DFT results

[DFT-PBE] aluminum trichloride (AlCl3) (Cmcm, No. 63): cell volume V (48 atoms) = 1176 Å³
[EAM (force field)] TaWCoAl6 (P2, No. 3): cell volume V (9 atoms) = 149.8 Å³